We ran r2SCAN on Ti₃NbPt₁₂ (P4/mmm, #123) and found that its PDOS(EF) of titanium 3d orbitals per eV per atom of Ti is 1.20, its PDOS(EF) of niobium 4d orbitals per eV per atom of Nb is 1.95 and its PDOS(EF) of platinum 5d orbitals per eV per atom of Pt is 0.20.
We ran r2SCAN on Ag₂MgIn₂S₅ (C222₁, #20) and found that its mass per unit volume is 4.34 g/cc, its energy relative to the most stable decomposition products is 7 meV atom⁻¹ and its cohesive energy per atom is 3.48 eV/atom.
When NaIrTe₂ (P3̄m1, #164) is calculated with r2SCAN, the E_f is -0.6 eV/atom.
When RbPaVO₅ (C2/c, #15) is calculated with r2SCAN, the μ_Pa is 0.08 μ_B and the μ_V is 0.67 μ_B.
We ran HSE06+SOC on CsCl-type CsAu (Pm3̄m, #221) and found that its S_undoped(600 K) with DOS scattering is 754 μV K⁻¹ and its S_undoped(900 K) with DOS scattering is 490 μV K⁻¹.
We ran HSE06+SOC on free carriers (electrons) in skutterudite IrP₃ and found that its maximum power factor divided by relaxation time at 300 K is 25 ×10¹⁰ W/(m K² s), its maximum power factor divided by relaxation time at 600 K is 45 ×10¹⁰ W/(m K² s) and its maximum power factor divided by relaxation time at 900 K is 65 ×10¹⁰ W/(m K² s).
When InGeMoO₆ (P4₂nm, #102) is calculated with r2SCAN+U, the density of states effective mass for electrons is 4.9 mₑ, the conduction band effective density of states Nc at 300 K is 2.7e+20 cm⁻³, the energy difference from the first conduction band to the next with the same spin is 0.15 eV, the valence-band hole effective mass is 2.9 mₑ, the density of states effective mass of holes is 6.5 mₑ and the 300 K effective density of valence-band states NV is 4.2e+20 cm⁻³.
When KNaNdNbO₅ (P4/nmm, #129) (at 300 K) is calculated with r2SCAN, the phonon frequency below which 50% of the heat is carried is 50 1/cm and the phonon frequency below which 90% of the heat is carried is 308 1/cm.
We ran r2SCAN on Na₃Pb₂NbS₆ (C2/m, #12) and found that its volume is 23 Å3/atom.
When La₃Zn₃Ga₂ (Cmcm, #63) is calculated with r2SCAN, the K0 is 54 GPa.
We ran r2SCAN on an Y₂Ni₃Si₅(021) slab (Ibam, #72) (Y₂Ni₃Si₅ termination above Y₂Ni₃Si₅) and found that its specific surface energy is 1.5 J m-2.
We ran PET-OMat-S (machine-learned potential) on Nb3CrAl2B2 (P3m1) (remark: without LO-TO splitting) and found that its ω_max(Γ) is 654 1/cm.